Computed values

According to GGA-PBEsol, HgMg₅S₄Se₂ [P3m1, trigonal] has a unit-cell volume (12 atoms) of 290.0 Å³.

At the GFN1-xTB (tight binding) level, Ge₂Si₉Sn [Cm, monoclinic] shows a unit-cell volume of 551.4 Å³ and a number of atoms in the cell of 24.

According to PET-MAD-S 1.6 (machine-learned potential), the strontium magnesium phosphide SrMg₂P₂ [P3̄m1, trigonal] has a unit-cell volume (5 atoms) of 116.1 Å³.

According to PBEsol+D3(BJ), KZnP [P63/mmc] has a unit-cell volume (6 atoms) of 136.3 Å³.

At the r2SCAN+rVV10 level, Bi₂Br₃CaI [P2₁/m, monoclinic] shows a unit-cell volume (14 atoms) of 510.4 Å³.

According to GGA-PBEsol, CdMg₄S₂Se₃ [Imm2, orthorhombic] has a unit-cell volume (20 atoms) of 500.4 Å³ and a volume per atom of 25.02 Å³.

According to r2SCAN+rVV10, BaScSn [P4/nmm] has a unit-cell volume (6 atoms) of 201.9 Å³.

According to rev-vdW-DF2, VPtSe2Te2 [P-6m2] has a unit-cell volume of 138.2 Å³ and a number of atoms in the cell of 6.

At the r²SCAN level, the aluminum boride Al₅B₁₂ [P6/mmm, hexagonal] shows a unit-cell volume (17 atoms) of 148.1 Å³.

According to r²SCAN, GeSbSc [P4/nmm, tetragonal] has a unit-cell volume of 128.6 Å³ and a number of atoms in the cell of 6.

According to PET-OMat-S (machine-learned potential), the Sr-Y-Ni-Ga compound SrY₂Ni₄Ga₂ [C2/m, monoclinic] has a unit-cell volume (18 atoms) of 338.7 Å³.

At the r2SCAN+U level, Ca₇Mn₇O₂₄SrTi [R3m, rhombohedral] shows a unit-cell volume (hexagonal axes) of 1268 Å³, a number of formula units Z of 3 and a volume per atom of 10.57 Å³.

At the r2SCAN+rVV10 level, S₂SeTeTi₂ [P3m1, trigonal] shows a unit-cell volume of 130.8 Å³ and a number of formula units Z of 1.

According to r²SCAN, LaOPdSb [P4/nmm, tetragonal] has a unit-cell volume (Z = 2) of 165.0 Å³.

At the r2SCANh level, β-B₂HfO₅ shows a unit-cell volume (Z = 4) of 269.8 Å³ and a volume per atom of 8.430 Å³.

According to PET-MAD-S 1.6+D3(BJ) (machine-learned potential), SbScSeTe₂ [R3m, rhombohedral] has a unit-cell volume (hexagonal axes) of 434.4 Å³ and a number of formula units Z of 3.

According to PET-OMat (a learned potential that was trained on PBE), at its own relaxed structure and not DFT's, cubic Laves phase Al₂Y has a unit-cell volume of 488.6 Å³, a number of atoms in the cell of 24 and a volume per atom of 20.36 Å³.

According to GGA-PBEsol, pyrochlore Ir₂La₂O₇ has a unit-cell volume of 1133 Å³ and a number of formula units Z of 8.

At the r²SCAN level, the tin sulfide SnS₂ [Fd3̄m, cubic] shows a unit-cell volume (Z = 16) of 1137 Å³.

According to GGA-PBEsol, the cesium lanthanum silicide CsLaSi₄ [Pmmm, orthorhombic] has a unit-cell volume (6 atoms) of 162.8 Å³.

According to r2SCAN+rVV10, C₁₂H₁₂N₂O₅SZn [P1̄, triclinic] has a unit-cell volume of 635.6 Å³ and a number of formula units Z of 2.

At the PET-OMat-S (machine-learned potential) level, CSi [Ama2, orthorhombic] shows a unit-cell volume of 180.5 Å³, a number of atoms in the cell of 16 and a volume per atom of 11.28 Å³.

According to rigid-ion Morse (force field), the magnesium cobalt titanium oxide MgCoTi₂O₆ [R3, rhombohedral] has a unit-cell volume (hexagonal axes, 30 atoms) of 317.5 Å³.

At the r²SCAN level, TiMoSi4 [F222] shows a unit-cell volume (Z = 4) of 328.4 Å³.